{"formula": "KAlH4P4O14", "sg": "P-1", "case": "T/K = 300", "xc": "r²SCAN+rVV10", "ρc_v [MJ/(m³ K)]": 2.10}